Computed values

Sn2AuAg (space group R3m, rhombohedral) by DFT-r2SCAN -> average volume of silver atoms by Bader partitioning 22.9 Å³, average volume of gold atoms by Bader partitioning 24.9 Å³, average volume of tin atoms by Bader partitioning 23.3 Å³
Au3PdMg6 (space group P21/m, monoclinic) by DFT-r2SCAN -> average volume of magnesium atoms by Bader partitioning 6.3 Å³, average volume of palladium atoms by Bader partitioning 35.9 Å³, average volume of gold atoms by Bader partitioning 34.7 Å³
V8MgO20 (space group Pm, monoclinic) by r2SCAN+U+rVV10 -> average volume of magnesium atoms by Bader partitioning 5.1 Å³, average volume of vanadium atoms by Bader partitioning 6.9 Å³, average volume of oxygen atoms by Bader partitioning 14.5 Å³
InMgNa2F7 (space group Pnma, orthorhombic) by DFT-r2SCAN -> average volume of sodium atoms by Bader partitioning 8.4 Å³, average volume of magnesium atoms by Bader partitioning 4.4 Å³, average volume of indium atoms by Bader partitioning 11.0 Å³, average volume of fluorine atoms by Bader partitioning 15.2 Å³
Sn4Ga3CuBa2 (space group P-4m2, tetragonal) by DFT-r2SCAN -> average volume of barium atoms by Bader partitioning 28.0 Å³, average volume of copper atoms by Bader partitioning 19.7 Å³, average volume of gallium atoms by Bader partitioning 22.4 Å³, average volume of tin atoms by Bader partitioning 29.9 Å³
MgHf2Zr3N6 (space group C2/m) by DFT-r2SCAN -> average volume of magnesium atoms by Bader partitioning 4.6 Å³, average volume of hafnium atoms by Bader partitioning 10.9 Å³, average volume of zirconium atoms by Bader partitioning 11.4 Å³, average volume of nitrogen atoms by Bader partitioning 13.2 Å³
RbH2BrF8 (space group C2/m, monoclinic) by DFT-r2SCAN -> average volume of rubidium atoms by Bader partitioning 27.3 Å³, average volume of hydrogen atoms by Bader partitioning 1.1 Å³, average volume of bromine atoms by Bader partitioning 9.1 Å³, average volume of fluorine atoms by Bader partitioning 16.4 Å³
C18H14BrNO (space group P21) by r2SCAN+rVV10 -> average volume of carbon atoms by Bader partitioning 10.1 Å³, average volume of hydrogen atoms by Bader partitioning 6.3 Å³, average volume of oxygen atoms by Bader partitioning 18.2 Å³, average volume of nitrogen atoms by Bader partitioning 13.4 Å³, average volume of bromine atoms by Bader partitioning 35.3 Å³
CdP3 (space group Pmmn, orthorhombic) by DFT-r2SCAN -> average volume of cadmium atoms by Bader partitioning 21.1 Å³, average volume of phosphorus atoms by Bader partitioning 21.3 Å³
D019 GaMn3 (space group P63/mmc, hexagonal) by DFT-r2SCAN -> average volume of manganese atoms by Bader partitioning 13.7 Å³, average volume of gallium atoms by Bader partitioning 17.1 Å³
Ni9MnSb2 (space group P4/mmm, tetragonal) by DFT-r2SCAN -> average volume of manganese atoms by Bader partitioning 10.3 Å³, average volume of nickel atoms by Bader partitioning 11.5 Å³, average volume of antimony atoms by Bader partitioning 16.1 Å³
AgPdMgGe (space group F-43m, cubic) by DFT-r2SCAN -> average volume of magnesium atoms by Bader partitioning 5.6 Å³, average volume of palladium atoms by Bader partitioning 21.6 Å³, average volume of silver atoms by Bader partitioning 19.7 Å³, average volume of germanium atoms by Bader partitioning 18.1 Å³
IrRuLa2B2N2 (space group P-4m2, tetragonal) by DFT-r2SCAN -> average volume of lanthanum atoms by Bader partitioning 19.0 Å³, average volume of ruthenium atoms by Bader partitioning 15.7 Å³, average volume of iridium atoms by Bader partitioning 18.2 Å³, average volume of boron atoms by Bader partitioning 5.5 Å³, average volume of nitrogen atoms by Bader partitioning 15.1 Å³
Nb2Cs3AsSe11 (space group Cc, monoclinic) by r2SCAN+rVV10 -> average volume of cesium atoms by Bader partitioning 37.4 Å³, average volume of niobium atoms by Bader partitioning 13.3 Å³, average volume of arsenic atoms by Bader partitioning 25.2 Å³, average volume of selenium atoms by Bader partitioning 33.1 Å³
AlGaCr6 (space group Pm-3, cubic) by DFT-r2SCAN -> average volume of chromium atoms by Bader partitioning 14.1 Å³, average volume of gallium atoms by Bader partitioning 17.4 Å³, average volume of aluminum atoms by Bader partitioning 13.7 Å³
Ag2CuPd6 (space group Fmmm, orthorhombic) by DFT-r2SCAN -> average volume of palladium atoms by Bader partitioning 15.6 Å³, average volume of copper atoms by Bader partitioning 11.8 Å³, average volume of silver atoms by Bader partitioning 15.2 Å³
Na3K2SiP3 (space group Pnma, orthorhombic) by r2SCAN+rVV10 -> average volume of potassium atoms by Bader partitioning 22.9 Å³, average volume of sodium atoms by Bader partitioning 10.4 Å³, average volume of silicon atoms by Bader partitioning 13.1 Å³, average volume of phosphorus atoms by Bader partitioning 44.8 Å³
La5In2Ga (space group Pbam) by DFT-r2SCAN -> average volume of lanthanum atoms by Bader partitioning 28.2 Å³, average volume of indium atoms by Bader partitioning 40.1 Å³, average volume of gallium atoms by Bader partitioning 33.5 Å³
Tl2Rh2US6 (space group C2/m) by DFT-r2SCAN -> average volume of thallium atoms by Bader partitioning 30.2 Å³, average volume of rhodium atoms by Bader partitioning 14.2 Å³, average volume of uranium atoms by Bader partitioning 18.7 Å³, average volume of sulfur atoms by Bader partitioning 23.9 Å³
FeMnSb (space group Pnma, orthorhombic) by DFT-r2SCAN -> average volume of manganese atoms by Bader partitioning 13.8 Å³, average volume of iron atoms by Bader partitioning 13.1 Å³, average volume of antimony atoms by Bader partitioning 26.4 Å³
SnCu2BaGe (space group P4/nmm, tetragonal) by DFT-r2SCAN -> average volume of barium atoms by Bader partitioning 25.1 Å³, average volume of copper atoms by Bader partitioning 17.1 Å³, average volume of tin atoms by Bader partitioning 25.7 Å³, average volume of germanium atoms by Bader partitioning 22.9 Å³
AlGa3Pd4La2 (space group P-4m2, tetragonal) by DFT-r2SCAN -> average volume of lanthanum atoms by Bader partitioning 22.1 Å³, average volume of palladium atoms by Bader partitioning 23.3 Å³, average volume of gallium atoms by Bader partitioning 16.1 Å³, average volume of aluminum atoms by Bader partitioning 10.5 Å³
CdCu3Cl8 (space group C2/m, monoclinic) by r2SCAN+U+rVV10 -> average volume of copper atoms by Bader partitioning 11.0 Å³, average volume of cadmium atoms by Bader partitioning 15.4 Å³, average volume of chlorine atoms by Bader partitioning 26.8 Å³
HgRb4F6 (space group R-3c, rhombohedral) by DFT-r2SCAN -> average volume of rubidium atoms by Bader partitioning 25.7 Å³, average volume of mercury atoms by Bader partitioning 17.1 Å³, average volume of fluorine atoms by Bader partitioning 16.7 Å³